Calculated properties

WN [P63mc] / MACE-MPA-0 (machine-learned potential) / unit-cell volume (Z = 2): 48.10 Å³
alpha-MoSi2 [I4/mmm] / GGA-PBEsol / unit-cell volume (Z = 2): 79.71 Å³